First-principles data

Crystal; Symmetry; System; Functional; Remark; Peak drift velocity v_p of electrons [10⁷ cm/s]; Electric field to reach 90% of the maximum electron drift velocity [kV/cm]; Percentage fall in electron velocity from its maximum on doubling the field [%]; Electron drift velocity v_d at E = 100 kV/cm [10⁷ cm/s]; Average carrier energy for electrons under a 100 kV/cm applied field [eV]; Mean electron velocity over the first 50 nm of travel (E = 100 kV/cm) [10⁷ cm/s]
orthorhombic KCsSe₃; Cmc2₁, No. 36; bands: hse06, direction: fastest, kelvin: 300, field: 100, length: 50, screening: 0.11; ensemble Monte Carlo (on r2SCAN's valleys corrected by HSE06, with an input set by hand); with an input chosen by hand; 0.67; 170; 14; 0.43; 0.061; 0.42